Calculations on orthorhombic Cd2SbNbAs4 [Pmm2] with PET-OMAD-S+D3(BJ) (machine-learned potential) yield a volume of the unit cell (Z = 1) of 211.6 Å³. With r²SCAN, we obtain for monoclinic Cu3Zn2TaO6 [C2/m] a unit cell volume (24 atoms) of 287.0 Å³. With DFT-LDA, we obtain for trigonal Ga4NP3 [P3m1] a volume of the unit cell (Z = 1) of 142.5 Å³ and a volume per atom of 17.81 Å³. Calculations on tetragonal TiNbAu8 [P4/m] with SevenNet-l3i5 (machine-learned potential) yield a unit-cell volume of 177.1 Å³ and a number of formula units Z of 1. With r2SCAN+rVV10, we obtain for vacancy-ordered double perovskite Rb2ZrCl6 [Fm-3m] a volume of the conventional unit cell (36 atoms) of 1016 Å³. With SCAN, we obtain for cubic Ca4Te3S [Pm-3m] a cell volume of 242.6 Å³ and a number of formula units Z of 1. Calculations on YInSe2 [R-3m] with WC yield a unit-cell volume (hexagonal axes) of 325.2 Å³, a number of formula units Z of 3 and a volume per atom of 27.10 Å³. Calculations on BaSrHf2O6 [Fm-3m] with DFT-LDA yield a cell volume of 547.8 Å³, a number of atoms in the cell of 40 and a volume per atom of 13.69 Å³. Calculations on BaLa2ZnSe5 [I4/mcm] with PET-MAD-S 1.6 (machine-learned potential) yield a volume of the unit cell of 987.9 Å³, a number of atoms in the cell of 36 and a volume per atom of 27.44 Å³. Calculations on orthorhombic SbH (antimony monohydride) [Aem2] with rev-vdW-DF2 yield a volume of the conventional unit cell (8 atoms) of 166.1 Å³ and a volume per atom of 20.76 Å³. Calculations on monoclinic HfZrCl8 [P2] with PET-OMat-S+D3(BJ) (machine-learned potential) yield a volume of the unit cell of 275.4 Å³ and a number of atoms in the cell of 10. Calculations on CaCdZn4O6 [Cm] with GGA-PBE yield a unit cell volume (Z = 2) of 332.9 Å³ and a volume per atom of 13.87 Å³. With r²SCAN, we obtain for rhombohedral Sr3In3SnGe2H3 [R3] a cell volume V (hexagonal axes, Z = 3) of 824.5 Å³ and a volume per atom of 22.90 Å³. With r²SCAN, we obtain for hexagonal Hf9Ni4Ge [P63/mmc] a volume of the unit cell (28 atoms) of 507.9 Å³. Calculations on orthorhombic Ba2SrCaP2O [Immm] with HSE yield a conventional cell volume of 378.8 Å³ and a number of atoms in the cell of 14. Calculations on rhombohedral KNbO3 [R3m] with r²SCAN yield a volume of the unit cell (hexagonal axes) of 195.2 Å³ and a number of formula units Z of 3.